YZn11 (I41/amd) by r2SCAN → Y-site V$_{zz}$ -0.39 ×10²¹ V/m², asymmetry parameter of the electric field gradient at Y 0.00
tetragonal V$_{2}$Mg$_{2}$BaO$_{8}$ (I4$_{1}$/acd, #142) by r2SCAN → first moment of the normalized barium partial phonon density of states 100 cm^-1, first moment of the normalized magnesium partial phonon density of states 308 cm^-1, first moment of the normalized vanadium partial phonon density of states 425 cm^-1, first moment of the normalized oxygen partial phonon density of states 443 cm^-1
monoclinic CuYTeS (P2$_{1}$/c, #14), Tb$_{\mathrm{Y}}$, in the growth that favours it most by r²SCAN with HSE06 band edges → formation energy with the Fermi level at midgap -0.02 eV
monoclinic dicalcium germanate (Ca$_{2}$GeO$_{4}$) (P2$_{1}$/c, #14) by r2SCAN → F$_{vib}$(50 K) 64 meV atom⁻¹, F$_{vib}$(100 K) 62 meV atom⁻¹, F$_{vib}$(200 K) 53 meV atom⁻¹, F$_{vib}$(298 K) 35 meV atom⁻¹, F$_{vib}$(600 K) -55 meV atom⁻¹, F$_{vib}$(1000 K) -230 meV atom⁻¹
tetragonal VZnNaO$_{4}$ (I$\bar{4}$, #82) by r²SCAN shifted to the HSE06 gap → refractive index at 589 nm (E ⊥ c) 1.83, n (E ∥ c, λ = 589 nm) 1.84
delafossite CuScO2 (R-3m), element: Cu by harmonic phonons in HSE06 (as a correction to r²SCAN's) → per-axis RMS thermal displacement of Cu atoms at 0 K from HSE06 0.0486 Å, per-axis RMS thermal displacement of Cu atoms at 298 K from HSE06 0.104 Å
olivine-type calcium thiosilicate by r2SCAN → E_above_hull 0.0 meV atom⁻¹, cohesive energy per atom 4.72 eV per atom, density 2.27 g/cm^3
orthorhombic tantalum disulphide (TaS$_{2}$) (Ama2, #40) by r²SCAN+rVV10 → calculated minimum vertical gap of the isolated monolayer minus its band gap 0.03 eV, monolayer ionization potential 6.09 eV, vacuum level difference across the freestanding monolayer 0.00 eV, calculated band gap increase from bulk to freestanding monolayer 0.03 eV, net magnetic moment per unit area of a freestanding monolayer 0.8 μB per nm²